Calculated properties

r2SCAN meta-GGA gives MgCuIn (Pnma) a crystal density of 6.08 g/cm³, a formation energy with respect to competing phases of 25 meV atom⁻¹, a cohesive energy of the solid of 2.77 eV/atom and a density of states at the Fermi level of 0.31 per eV per atom. RPBE predicts that Tl$_{2}$Te$_{5}$ (I4/m) has a Voigt–Reuss–Hill shear modulus of 8.50 GPa, a modulus of elasticity (Hill average) of 19.82 GPa, an elastic stiffness coefficient c$_{11}$ of 20.54 GPa, an elastic stiffness coefficient c$_{12}$ of -0.99 GPa and an elastic stiffness coefficient c$_{13}$ of 6.22 GPa. HSE06 hybrid DFT gives TlAgCdSe2 (P3m1) a calculated minimum direct band gap of 0.97 eV. DFT (PBE) predicts that TiTaC (P3m1) has a calculated electronic band gap of 0.00 eV. r²SCAN+U predicts that Ca$_{2}$CrVO$_{6}$ (P2$_{1}$) has a site magnetic moment (max.) of 2.33 μ_B and a saturation magnetic polarisation J$_{s}$ of 0.00 T. DFT (PBEsol) gives rock-salt SrTe an atomic volume of 36.2 Å^3/atom. r2SCAN meta-GGA predicts that LuCdAl (P-3m1) has a shear elastic modulus of 39.1 GPa and an elastic modulus of 99 GPa. r²SCAN+rVV10 gives MgZrNiZn (F-43m) an atomic volume of 15.9 Å^3/atom. r²SCAN+rVV10 predicts that TiAuAl (P63/mmc) has a spectral width of the hyperbolic region of 0.00 eV, a C* of 5, a CIELAB lightness of 77, a red–green coordinate a* of 0.00, a yellowness (b*) of 5 and a smallest principal value of ħω_p of 1.78 eV. r²SCAN+rVV10 gives Ca(HSO4)2·H2O (P2/c) a crystal density of 2.34 g/cm³ and a cohesive energy of the solid of 4.36 eV/atom. HSE06 hybrid DFT predicts that ordered AuBr$_{0.75}$Cl$_{0.25}$ (Cmm2) has a calculated minimum direct band gap of 2.60 eV. DFT (PBEsol) gives hexagonal TiB$_{2}$ (at 7.5 GPa) (remark: without LO-TO splitting) a maximum zone-center phonon frequency (no LO-TO splitting) of 934 cm^-1.